[r²SCAN+rVV10] Pd3La3Sb4 in I-43d, no. 220: calculated electronic band gap Eg with SOC included = 0.00 eV
[r²SCAN+rVV10] Eu2AsI in R-3m, no. 166: magnetization = 1.26 T, degree of spin polarisation at the Fermi energy = 100 %
[r²SCAN+rVV10] NbTl2KS4 in Pmn2_1, no. 31: number of electrons in occupied 3p states per S atom = 4.6, mean energy of the filled sulfur 3p states measured from the valence band edge = -1.93 eV
[r2SCAN] Ni4Co3FeSi4 in P6_3/mmc, no. 194 (remark: the magnetic order is undecided): maximum magnetic moment on an individual atom = 2.65 μB, magnetization = 0.53 T, absolute value of the spin polarization at EF = 32 %, energy advantage of parallel spin alignment over the best alternative arrangement = 1 meV per magnetic atom
[r2SCAN] Nb5Ba2O9 in P4/mmm, no. 123, cobalt dissolved at low concentration (remark: it replaces Nb): solution enthalpy at the solid solubility limit = 1.41 eV, ΔV on adding the solute = -6.7 Å³ per solute atom, μ_solute = 1.7 μB
[r2SCAN] YAsS in I4/mmm: calculated band-gap energy = 0.00 eV
[r²SCAN+DMFT at 600 K with a fixed double counting, paramagnetic] PdVSi in Pnma, no. 62, double counting: fixed, bands: r2scan, kelvin: 600: calculated paramagnetic-phase band gap from dynamical mean-field theory = 0.0 eV
[r2SCAN] Zn3Cu2V in P4/mmm, no. 123: N_3d(EF) of V in states/(eV·V atom) = 0.48, N_3d(EF) of Cu in states/(eV·Cu atom) = 0.053, N_3d(EF) of Zn in states/(eV·Zn atom) = 0.006
[r2SCAN] MnTiAs in P-62m, no. 189: magnitude of e²qQ/h at the Mn site = 5.57 MHz, position of the highest-frequency peak in the manganese NQR spectrum = 1.67 MHz
[r²SCAN+rVV10] a-Si0.51B0.35La0.14O1.755 (remark: a learned potential made the glass): dens. = 2.906 g/cc, modulus of elasticity = 54.634 GPa, average cation CN = 4.064, average bond length = 1.762 Å, formation energy relative to the pure elements = -2.936 eV atom⁻¹
[r2SCAN] beta-V2Cu2O7 in C2/c, no. 15, absolute temperature 300 K: median phonon group velocity (heat-carrying modes) = 2.4 km/s
[PBEsol] CrNb3 in Immm, no. 71: average DOS within approximately ±0.2 eV of the Fermi level = 1.081 states/eV per atom, mean carrier speed at the Fermi energy = 4.170 10⁵ m/s, Voigt–Reuss–Hill shear modulus = 23.17 GPa, E_Hill = 66.88 GPa, energy relative to the C2/m phase = 0.21 meV/atom, Poisson's ratio (Hill) = 0.443
[r²SCAN+rVV10] AgCaSrTe3 in Cmcm, no. 63: N_4d(EF) of Ag in states/(eV·Ag atom) = 0.26, N_4d(EF) of Sr in states/(eV·Sr atom) = 0.13, N_3d(EF) of Ca in states/(eV·Ca atom) = 0.15, N_5s(EF) of Te in states/(eV·Te atom) = 0.006, N_5p(EF) of Te in states/(eV·Te atom) = 0.86
[r²SCAN+DMFT at 600 K with no U on the anions and a fixed double counting] VAcO3 in I4/mcm, no. 140, double counting: fixed, bands: r2scan, kelvin: 600, wavelength: 5000 (remark: as a metal, which may be false): paramagnetic gap from the DMFT optics calculation = 0.0 eV, 5000 nm optical reflectivity within DMFT = 82 %, α(5000 nm) from DMFT = 20.3 per μm, ∫σ_DMFT(ω)dω/∫σ_band(ω)dω for ħω below 0.5 eV = 35 %, solar absorptivity of the planar metal surface from dynamical mean-field theory = 79 %, visible light transmittance of a 10 nm metal film (DMFT) = 89 %
[r²SCAN+rVV10 with HSE06 band edges] Al(111) [Fm-3m] on a K2S(110) [Fm-3m] substrate, lattice match 3 (remark: this method failed a lab check: a barrier's change between two metals on one substrate): Schottky barrier Φn = 0.592 eV, Schottky barrier Φp = 2.76 eV
[PET-MAD-S 1.6+D3(BJ) (machine-learned potential)] C34H20F4O2 in P-1, no. 2: lowest q = 0 optical phonon frequency ν_opt (minus sign if imaginary) = 46.56 cm-1
[r2SCAN] Ga4Rh2NiSr in R-3m, no. 166: number of electrons in occupied 4p states per Ga atom = 2.2, centroid of the occupied Ga 4p PDOS (EF = 0) = -3.44 eV
[r²SCAN+rVV10] BiNd2Te4 in Imma, no. 74, (112) slab: surface energy σ = 0.49 J/m²
[r2SCAN] pyrite-type OsS2 in Pa-3: shear elastic modulus = 152 GPa, modulus of elasticity = 366 GPa, ν = 0.21, crystallographic density Dx = 9.42 g/cc, modulus of hydrostatic compression = 208 GPa, universal elastic anisotropy (AU) = 0.38 [measured: density = 9.47 g/cm³ (cubic)]
[mTASK] Mg2Cd5Te7 in R3m, no. 160, -2.4% strain applied along the [0001] axis: directional harmonic mean hole mass ⟨1/mh*⟩⁻¹ = 0.397 m_0
[r²SCAN+U] Mo7La7O30 in R-3, no. 148: (s11 + s12) at T = 0 K = 4.56 1/TPa, compliance coefficient S13 (0 K) = -1.15 1/TPa, compliance coefficient S33 (0 K) = 4.45 1/TPa
[r2SCAN] TaRu on InAlP2(110): energy per unit interface area = 0.48 J/m²
[HSE06] hafnon (HfSiO4): calculated band-gap energy = 7.24 eV [measured: HfSiO4 (amorphous): band gap = 6.0 eV]
[r²SCAN+rVV10] PaAuNaTe3 in P2_1/m, no. 11: electron band mass = 1.00 m_0